First-principles data

| compound | symmetry | method | remark | result |
|---|---|---|---|---|
| NbMoSe₃Te | Pmn2₁ | r²SCAN+D3(BJ) | - | cell volume (12 atoms) 269.9 Å³ |
| CoPdSi₂ | P2₁/m | PBE | - | cell volume 106.8 Å³; number of formula units Z 2 |
| WMoO₆ | P4mm | PET-MAD-S 1.6 (machine-learned potential) | - | cell volume 112.6 Å³; number of formula units Z 1 |
| LiSbSe₂ | Pmmm | r²SCAN | - | cell volume (Z = 1) 91.30 Å³ |
| NbGa₃₁Sb₈As₂₄ | R3m | r²SCAN+rVV10 | - | cell volume (hexagonal axes, Z = 3) 4620 Å³ |
| LiSrCd₄ | P6̄m2 | r²SCAN | - | cell volume (6 atoms) 145.7 Å³ |
| Pd2SiGeS6 | Cm | r²SCAN+rVV10 | - | cell volume 421.6 Å³; number of atoms in the cell 20 |
| AuCuSn2 | P-3m1 | PBEsol | - | cell volume 81.20 Å³; number of formula units Z 1; volume per atom 20.30 Å³ |
| FeTi₂O₅ | Cmcm | HSE06 | - | cell volume 367.1 Å³; number of formula units Z 4 |
| Ta2PdNiSi4 | Pm | PBEsol | - | cell volume (Z = 1) 115.1 Å³ |
| Pb₂HfSnO₆ | P4/mmm | SevenNet-0 (machine-learned potential) | - | cell volume 141.8 Å³; number of formula units Z 1; volume per atom 14.18 Å³ |
| ordered Ba₆Ga₁.₅Al₀.₅TeO₁₂ | Cmmm | r²SCAN+rVV10 | - | cell volume 1297 Å³; number of atoms in the cell 84; volume per atom 15.44 Å³ |
| Sc2GeSiO7 | Cm | r²SCAN | - | cell volume (22 atoms) 264.9 Å³ |
| CsAgC₂ | P4₂/mmc | r²SCAN+D3(BJ) | - | cell volume 234.8 Å³; number of atoms in the cell 8 |
| SiGeO₄ | Pnc2 | r²SCAN | - | cell volume 100.5 Å³; number of formula units Z 2 |
| Mg₃InHf₄Co₆ | Pm | PET-OMat-S (machine-learned potential) | - | cell volume (Z = 1) 229.6 Å³ |
| In₅GaN₆ | P31m | PBEsol | - | cell volume 176.7 Å³; number of atoms in the cell 12 |
| Ti₄SnC₂P | P6̄m2 | r²SCAN | - | cell volume (Z = 1) 110.0 Å³; volume per atom 13.74 Å³ |
| AgBi(SeO4)2 | I-4 | HSE06 | - | cell volume 311.3 Å³; number of formula units Z 2 |
| CoPtSi2 | Pmn21 | SevenNet-l3i5 (machine-learned potential) | - | cell volume 108.1 Å³; number of atoms in the cell 8; volume per atom 13.51 Å³ |
| B₄N₃As | Pmm2 | LDA | - | cell volume (Z = 1) 84.39 Å³ |
| η-carbide-type Mo₃Fe₂GeN | - | LDA | - | cell volume (112 atoms) 1313 Å³ |
| Li₂TcCl₆ | C2/m | r²SCAN | - | cell volume 405.9 Å³; number of atoms in the cell 18 |
| K₂HSBr | P2₁/m | LDA | - | cell volume 252.5 Å³; number of atoms in the cell 10; volume per atom 25.25 Å³ |
| Mn₃B | Pnma | r²SCAN | - | cell volume 172.8 Å³; number of formula units Z 4 |
| LiCrSSe | Cm | PBEsol | - | cell volume 129.5 Å³; number of atoms in the cell 8; volume per atom 16.19 Å³ |
| Mo2O5 | C2/m | r²SCAN+U | - | cell volume (14 atoms) 192.9 Å³ |
| Ag₂AuIn₄ | C2/m | SevenNet-l3i5 (machine-learned potential) | doubtful: it relaxed to a cell whose proportions differ from the given one's by over 8% | cell volume (Z = 2) 340.6 Å³ |
| Cu₂ClI | R3̄m | PET-OMat-S (machine-learned potential) | - | cell volume (hexagonal axes) 241.3 Å³; number of formula units Z 3 |
| AsF3 | R3m | r²SCAN+rVV10 | - | cell volume (hexagonal axes) 192.4 Å³; number of formula units Z 3 |
| AlZr₄Se₈ | F4̄3m | r²SCAN | - | cell volume (Z = 4) 1275 Å³ |
| Sc2MnNiAu8 | I4/mmm | HSE06 | - | cell volume 421.4 Å³; number of formula units Z 2; volume per atom 17.56 Å³ |